First-principles data

Cd2HgSeTe2 (Cm) (+1.12% shear strain between [001] and [010]) was studied in PET-OMat-S (machine-learned potential), where its wavenumber of the lowest-lying optical phonon at the Brillouin zone centre (negative if imaginary) equals 26.95 cm^-1.

ordered W0.5Mo0.5Si0.5Ge1.5 (Cm, No. 8) (-1% strain applied along the [100] axis) was studied in DFT (PBEsol), where its wavenumber of the lowest-lying optical phonon at the Brillouin zone centre (negative if imaginary) equals 128.1 cm^-1.

TiHfB2 (Amm2) was studied in SevenNet-l3i5 (machine-learned potential), where its wavenumber of the lowest-lying optical phonon at the Brillouin zone centre (negative if imaginary) equals 186.7 cm^-1.

anti-CdI2-type dititanium oxide (P-3m1, No. 164) (+2% strain applied along the [1-100] axis) was studied in r2SCAN meta-GGA, where its wavenumber of the lowest-lying optical phonon at the Brillouin zone centre (negative if imaginary) equals 164.9 cm^-1.

PbGeP2 (I-42d, No. 122) (with the lattice vectors of CdGeP2) was studied in rev-vdW-DF2, where its wavenumber of the lowest-lying optical phonon at the Brillouin zone centre (negative if imaginary) equals -96.20 cm^-1.

Within PET-MAD-S 1.6 (machine-learned potential), CsLiTeCl6 (P312) is found to have a wavenumber of the lowest-lying optical phonon at the Brillouin zone centre (negative if imaginary) of 44.11 cm^-1.

LaRhNiZn (R3m, No. 160) was studied in PET-OMat-S (machine-learned potential), where its wavenumber of the lowest-lying optical phonon at the Brillouin zone centre (negative if imaginary) equals 68.90 cm^-1.

CaAuZn2Si (I4mm, No. 107) was studied in DFT-LDA, where its wavenumber of the lowest-lying optical phonon at the Brillouin zone centre (negative if imaginary) equals 88.23 cm^-1.